DFT results

CuAuGa2Al2 in P4mm, compare: mixture by DFT (LDA) -> volume in LDA 16.45 Å³ per atom, formation energy in LDA -0.271 eV per atom